DFT results

1. CdZn5S3Se3 [No. 8]: Stillinger-Weber (force field) unit-cell volume 532.8 Å³, number of formula units Z 2